When PdSe2 (distorted pyrite-type orthorhombic, Pbca) is measured, the band gap is 0.4 eV and the density is 6.77 g/cm³. Within DFT-HSE06, PdSe2 in C2/c is found to have a calculated smallest direct band-gap energy Eg,dir of 1.02 eV, a calculated band-gap energy (incl. SOC) of 0.89 eV, a calculated density of 6.90 g/cm^3 and a ΔE vs. competing phases of 36 meV per atom.
Within DFT-HSE06, KBaOsO4 in I4mm is found to have a calculated smallest direct band-gap energy Eg,dir of 2.26 eV.
Within DFT-HSE06, Ba2PbUS6 in C2/m is found to have a calculated smallest direct band-gap energy Eg,dir of 1.76 eV, a calculated band-gap energy (incl. SOC) of 1.08 eV and a calculated SOC-corrected minimum direct gap of 1.35 eV.
Experiment gives Cs2Hg6S7 (P42nm) a band gap of 1.61 eV. Cs2Hg6S7 in P42nm (on the r2SCAN+rVV10 structure) was studied in PBE0, where its calculated smallest direct band-gap energy Eg,dir equals 2.16 eV.